{"formula": "tetragonal LaMnSbO(100) surface", "sg": "P4/nmm, tetragonal", "case": "outermost layer LaMnSbO, subsurface LaMnSbO", "xc": "r2SCAN", "La surface-atom displacement along the outward normal, referenced to the slab center [Å]": -0.24, "Mn surface-atom displacement along the outward normal, referenced to the slab center [Å]": -0.15, "Sb surface-atom displacement along the outward normal, referenced to the slab center [Å]": 0.17, "O surface-atom displacement along the outward normal, referenced to the slab center [Å]": -0.26}
{"formula": "monoclinic CuI2Cl", "sg": "P2_1/m, monoclinic", "xc": "r2SCAN+rVV10", "effective mass of holes at 4° to the ab-plane normal [m_e]": 1.5, "mh* (4° from a) [m_e]": 2.6, "hole effective mass along b [m_e]": 5.1}
{"formula": "rhombohedral Fr2NaAlF6", "sg": "R-3m, rhombohedral", "xc": "r2SCAN", "mean Bader basin volume V_Bader of Fr [Å³]": 35.6, "mean Bader basin volume V_Bader of Na [Å³]": 8.4, "mean Bader basin volume V_Bader of Al [Å³]": 3.1, "mean Bader basin volume V_Bader of F [Å³]": 14.8}
{"formula": "CdCl2-type NiI2", "case": "evaluated at temperature T = 300 K", "xc": "r2SCAN+U+rVV10", "median velocity of phonons carrying heat along the worst-conducting direction [km/s]": 1.1, "τ_median of heat carriers along the axis of smallest κ [ps]": 32}
{"formula": "cubic SiC2N4(100)/tetragonal InGaSb2(100) [zincblende (110)] stack", "xc": "r2SCAN+rVV10", "shortest interfacial contact distance [Å]": 1.89}
{"formula": "orthorhombic NaAu2Si(301) surface", "sg": "Pnma, orthorhombic", "xc": "r2SCAN", "specific surface energy [J/m²]": 0.62}
{"formula": "wurtzite CdSe", "sg": "P63mc", "xc": "PBE0", "heat of formation [eV per atom]": -0.77, "measured": "formation enthalpy = -142.6 kJ/mol (α, 298.15 K, Knudsen/torsion effusion)"}
{"formula": "Au4BiSb", "sg": "Amm2", "xc": "r2SCAN", "C_abs/V of a small sphere in water (400–700 nm) [μm²/μm³]": 14, "C_abs/V of a small sphere in water (700–1350 nm) [μm²/μm³]": 4.2}
{"formula": "orthorhombic Zr3RhPt2ZnAl2", "sg": "Amm2, orthorhombic", "xc": "r2SCAN", "EFG Vzz (Al) [×10²¹ V/m²]": -0.08, "absolute value of eQV_zz/h at the aluminum nucleus [MHz]": 0.292, "highest nuclear quadrupole resonance frequency of aluminum [MHz]": 0.085}
{"formula": "rhombohedral SrMg3Cu8", "sg": "R3m, rhombohedral", "xc": "r2SCAN", "remark": "metallic, and in good metals electrons carry most of the heat", "K/G": 2.49, "longitudinal elastic wave velocity (vl) [km/s]": 4.62, "shear-wave speed cs [km/s]": 2.36, "Debye sound velocity vD [km/s]": 2.65, "characteristic Debye temperature Θ [K]": 317, "minimum phonon thermal conductivity [W m-1 K-1]": 0.84}
{"formula": "Ca2Au2In3", "sg": "C2/m", "xc": "r2SCAN", "elastic stiffness C46 [GPa]": -1.9}
{"formula": "melt-quenched amorphous In0.85Si0.08Ga0.07Ox", "xc": "r2SCAN with HSE06's shift", "remark": "a learned potential made the glass", "n(633 nm)": 2.088}
{"formula": "orthorhombic Mg2PdO4", "sg": "Cmmm, orthorhombic", "case": "p-type carriers", "xc": "r2SCAN + SOC", "(S²σ/τ)_max at T = 300 K [×10¹⁰ W/(m K² s)]": 5.8, "(S²σ/τ)_max at T = 600 K [×10¹⁰ W/(m K² s)]": 17, "(S²σ/τ)_max at T = 900 K [×10¹⁰ W/(m K² s)]": 29}
{"formula": "tetragonal SrRhIrB2", "sg": "I-4m2, tetragonal", "xc": "r2SCAN", "plasma energy ħω_p [eV]": 1.88, "Fermi velocity vF (rms) [×10⁵ m/s]": 4.96, "ρλ [×10⁻¹⁶ Ω m²]": 73.5, "minimum unscreened plasma frequency [eV]": 1.52, "largest principal plasma frequency [eV]": 2.04, "ρ × λ (best axis) [×10⁻¹⁶ Ω m²]": 64.7}
{"formula": "SiGe(110) with a WGe2 overlayer", "xc": "r2SCAN with HSE06 band edges", "Schottky barrier height for electrons [eV]": 0.73, "Schottky barrier height for holes [eV]": 0.31}
{"formula": "tetragonal MgGeSb2", "sg": "I-42d, tetragonal", "xc": "TM", "calculated band gap [eV]": 0.65}
{"formula": "orthorhombic GaAlAsSb", "sg": "Pmc2_1, orthorhombic", "case": "under biaxial strain of +1% in the (100) plane", "xc": "PBEsol", "lowest ω_opt(Γ) (< 0 if imaginary) [cm⁻¹]": 47.84}
{"formula": "rhombohedral Y3O", "sg": "R-3c, rhombohedral", "xc": "r2SCAN", "Y-4d N(EF) per eV per Y atom": 0.94, "O-2p N(EF) per eV per O atom": 0.050}
{"formula": "monoclinic NiPd2Te4", "sg": "C2/m, monoclinic", "xc": "HSE06", "calculated fundamental gap including spin–orbit effects [eV]": 0.00}
{"formula": "tetragonal TiPtNiZn", "sg": "I-4m2, tetragonal", "case": "-2.25% uniaxial deformation along [100]", "xc": "r2SCAN", "c-axis lattice parameter [Å]": 7.327, "density [g/cm^3]": 11.31, "mean nearest-neighbour distance [Å]": 2.618, "shortest Pt nearest-neighbour distance [Å]": 2.639, "largest Pt–ligand distance in the first coordination shell [Å]": 2.713, "average Poisson strain [%]": 0.990}
{"formula": "rhombohedral KCr3(SO4)2(OH)6", "sg": "R-3m, rhombohedral", "xc": "r2SCAN+U", "heat capacity per unit mass at constant volume and 298 K [J g⁻¹ K⁻¹]": 0.771}
{"formula": "LiTlNd2Mo4O16", "sg": "C2/c", "case": "Zr on Nd's site", "xc": "DD-RSH-CAM", "remark": "further charges may be stable; 4f levels left out", "(+1/0) CTL above the VBM [eV]": 3.13, "(+1/0) CTL below the CBM [eV]": 1.62}
{"formula": "CrB-type NbB", "case": "under biaxial strain of +3% in the (010) plane", "xc": "HSE06", "lowest ω_opt(Γ) (< 0 if imaginary) [cm⁻¹]": 194.8}
{"formula": "cubic CuVO3", "sg": "Im-3, cubic", "xc": "r2SCAN+U", "heat of formation [eV per atom]": -1.74}